First-principles data

formula & space group & theory & result \\
\hline
Sc6ZrSn & P4/mmm & r²SCAN & energy above hull (E$_{hull}$) 95 meV/atom; atomization energy per atom 4.30 eV per atom; density of states at the Fermi level 0.88 per eV per atom; bare linear specific-heat coefficient γ$_b$ 16.56 mJ/(mol K²); calculated density 4.17 g/cm3; ΔH$_f$ (incl. SOC) -0.163 eV per atom \\
Hf$_3$Zr$_2$Mn & Cmmm, no. 65 & r²SCAN & energy above hull (E$_{hull}$) 90 meV/atom; atomization energy per atom 5.59 eV per atom; density of states at the Fermi level 0.54 per eV per atom; bare linear specific-heat coefficient γ$_b$ 7.62 mJ/(mol K²); calculated density 10.43 g/cm3; ΔH$_f$ (incl. SOC) 0.022 eV per atom \\
Sr7Al3N2 & Cmmm & r²SCAN & energy above hull (E$_{hull}$) 182 meV/atom; atomization energy per atom 3.15 eV per atom; density of states at the Fermi level 0.49 per eV per atom; bare linear specific-heat coefficient γ$_b$ 13.9 mJ/(mol K²); calculated density 3.42 g/cm3 \\
Cs$_4$Ag$_3$NpBr$_{12}$ & Im$\bar{3}$m, no. 229 & r2SCAN+U & energy above hull (E$_{hull}$) 19 meV/atom; density of states at the Fermi level 0.18 per eV per atom; bare linear specific-heat coefficient γ$_b$ 8.6 mJ/(mol K²); calculated density 4.89 g/cm3; N(E$_F$) including spin-orbit coupling 0.19 per eV per atom \\